First-principles data

We ran AM05 on InHf2N (R-3m) and found that its unit-cell volume (hexagonal axes) is 195.9 Å³, its number of atoms in the cell is 12 and its volume per atom is 16.33 Å³. When NiAl (C2/m) is calculated with SevenNet-0 (machine-learned potential), the unit-cell volume is 260.0 Å³ and the number of formula units Z is 10. When Al5Ga3N7P (P3m1) is calculated with PET-MAD-S 1.6 (machine-learned potential), the unit-cell volume (Z = 1) is 187.2 Å³ and the volume per atom is 11.70 Å³. When IrYSi2 (Immm) is calculated with r²SCAN, the unit-cell volume (Z = 8) is 566.4 Å³. When Al3ScO6 (R3) is calculated with GGA-PBEsol, the unit-cell volume (hexagonal axes) is 277.3 Å³ and the number of formula units Z is 3. When GdF3 (P63/m) is calculated with r²SCAN, the unit-cell volume is 113.0 Å³ and the number of atoms in the cell is 8. We ran r²SCAN on CaLaZn (I4mm) and found that its unit-cell volume (Z = 2) is 183.9 Å³ and its volume per atom is 30.65 Å³. We ran OFR2 on Al2La2SiGeO10 (C2) and found that its unit-cell volume is 371.9 Å³, its number of formula units Z is 2 and its volume per atom is 11.62 Å³. We ran r²SCANh on Al2Cu2TeSe3 (C2) and found that its unit-cell volume is 367.4 Å³ and its number of formula units Z is 2. When Sc2CrO6 (I-42m) is calculated with r²SCAN, the unit-cell volume is 207.4 Å³, the number of formula units Z is 2 and the volume per atom is 11.52 Å³. We ran r²SCAN on NaSrCO3F (P-6m2) and found that its unit-cell volume (7 atoms) is 107.8 Å³. We ran GGA-PBEsol on IrSbTe (P2_13) and found that its unit-cell volume (12 atoms) is 260.7 Å³. When Cs4GeP4Se12 (Pca2_1) is calculated with HSE (remark: it relaxed far from the starting structure), the unit-cell volume is 3021 Å³ and the number of formula units Z is 4. When cubic Laves phase Al2Ca is calculated with vdW-DF-cx, the unit-cell volume is 506.0 Å³, the number of formula units Z is 8 and the volume per atom is 21.08 Å³. We ran GGA-PBEsol on ZnPdLa2As2O2 (P-4m2) and found that its unit-cell volume (8 atoms) is 144.7 Å³. We ran MACE-MPA-0 (machine-learned potential) on β-Ni4Mo and found that its unit-cell volume (Z = 2) is 117.7 Å³. When NbTaAg2Cs4Se8 (F222) is calculated with rev-vdW-DF2, the unit-cell volume is 2281 Å³ and the number of formula units Z is 4. When TiAu4 (I4/m) is calculated with r²SCAN, the unit-cell volume is 169.9 Å³, the number of atoms in the cell is 10 and the volume per atom is 16.99 Å³. We ran r²SCAN on Bi2PbK2O6 (C2/m) and found that its unit-cell volume (Z = 2) is 414.0 Å³. When antimony selenide (Pnma) is calculated with PET-OMAD-S+D3(BJ) (machine-learned potential), the unit-cell volume (Z = 4) is 491.5 Å³. We ran r²SCAN+rVV10 on potassium pyrosulfate (C2/c) and found that its unit-cell volume is 631.8 Å³ and its number of formula units Z is 4. We ran r²SCAN+rVV10 on Ca3ScAlSb4 (Pnma) and found that its unit-cell volume is 1028 Å³ and its number of formula units Z is 4. When Co4C2AsCl (P-6m2) is calculated with GGA-PBEsol, the unit-cell volume (Z = 1) is 84.56 Å³ and the volume per atom is 10.57 Å³. When Cu8Ag (R-3) is calculated with SevenNet-l3i5 (machine-learned potential), the unit-cell volume (hexagonal axes) is 338.6 Å³ and the number of atoms in the cell is 27.